First-principles data

[r2SCAN with HSE06 band edges] In2SnO5 [Cmcm], vacant Sn site: E(+/0) - E_VBM = 1.11 eV, donor ionization energy (+/0) = 1.81 eV, acceptor ionization energy (0/−) = 1.50 eV, E_CBM - E(0/−) = 1.43 eV
[r2SCAN with HSE06 band edges] MgCdSi2As4 [I-4], vacant Cd site: E(2+/0) - E_VBM = 0.06 eV, E_CBM - E(2+/0) = 1.82 eV, acceptor ionization energy (0/−) = 0.12 eV, E_CBM - E(0/−) = 1.77 eV, E(−/2−) - E_VBM = 0.45 eV, E_CBM - E(−/2−) = 1.44 eV
[HSE06] CdZnSi2P4 [I-4], In replacing Cd: E(+/0) - E_VBM = 2.09 eV, donor ionization energy (+/0) = 0.04 eV
[DD-RSH-CAM] Ruddlesden-Popper Sr2SnO4 [I4/mmm], Li replacing Sr: E(+/0) - E_VBM = 1.86 eV, donor ionization energy (+/0) = 4.17 eV, acceptor ionization energy (0/−) = 2.25 eV, E_CBM - E(0/−) = 3.78 eV